Task: estimate the DFT (LDA) result for SnAu4Ag (space group F-43m, #216).
Answer: conventional cell volume 454.0 Å³ and number of atoms in the cell 24

Q: What does r²SCAN+U give for Cr3Li4F12 (space group P-1, #2)?
A: The volume of the unit cell is 194.4 Å³ and the number of formula units Z is 1.

Task: estimate the DFT (r2SCAN) result for Y4O4S3 (space group Amm2, #38).
Answer: unit cell volume (22 atoms) 372.2 Å³ and volume per atom 16.92 Å³

Task: estimate the DFT (PBEsol) result for Hg2GaK (space group F-43m, #216) (remark: doubtful).
Answer: unit cell volume 394.8 Å³, number of formula units Z 4 and volume per atom 24.68 Å³